Al8PdTi2 (No. 123)
functional: SCAN
calculated band gap: 0.0 eV

Li2MgSiSe4 (I-4)
functional: r²SCAN
bulk modulus: 37 GPa

La2Mn3IrSi4 (P-4m2)
functional: r²SCAN
bulk modulus: 102 GPa

BaZrO3(110)/LaCuOSe(102) junction
functional: r2SCAN+rVV10
work of separation: 0.96 J/m²
shortest distance across: 2.59 Å
interface dipole: -0.79 eV

SnCrLiS4 (No. 74), T = 300 K
functional: r²SCAN
lattice thermal conductivity (a): 11 W/(m K)
lattice thermal conductivity (b): 10 W/(m K)
lattice thermal conductivity (c): 9.8 W/(m K)

AuLaSrTe3 (No. 11)
functional: r2SCAN+rVV10
quadrupole coupling size (La): 11.5 MHz
highest NQR line (La): 2.44 MHz

C7H10N2 (No. 14), V_C, 4e site (0.24, 0.66, 0.52), in equilibrium with the decomposition products of the host
functional: r2SCAN+rVV10 with HSE06 band edges
remark: further charges may be stable; From another starting structure this defect rearranged the whole cell, so a lower form exists, its energies are upper limits, and its levels may be wrong
formation energy with Fermi level in mid gap: 0.70 eV

Zn3Pd4MgSr2 (No. 115)
functional: r²SCAN
mean Bader basin volume (Sr): 18.9 Å³
mean Bader basin volume (Mg): 7.1 Å³
mean Bader basin volume (Pd): 26.1 Å³
mean Bader basin volume (Zn): 17.1 Å³

Rh3Nb(110) surface (No. 221), outermost layer 2 Rh, subsurface NbRh
functional: r²SCAN
work function: 4.2 eV

Ag2MgMnO4 (P2/m)
functional: r2SCAN+U
gap slope with pressure: 9.6 meV/GPa
calculated gap slope with log volume: -1.31 eV
calculated least direct gap slope with log volume: -2.53 eV
log moment slope with log volume: 0.61
hydrostatic bulk modulus: 136 GPa

Rh2ScCa (No. 123)
functional: r²SCAN
elastic constant (C11): 172 GPa
elastic constant (C12): 70.8 GPa
elastic constant (C13): 70.2 GPa
elastic constant (C33): 155 GPa
elastic constant (C44): 39.4 GPa
elastic constant (C66): 37.4 GPa

IrTiS4 (No. 10)
functional: r2SCAN+rVV10
elastic constant (C44): 19.5 GPa
elastic constant (C55): 20.5 GPa
elastic constant (C66): 29.0 GPa
elastic constant (C15): -13.8 GPa
elastic constant (C25): 10.2 GPa
elastic constant (C35): 2.0 GPa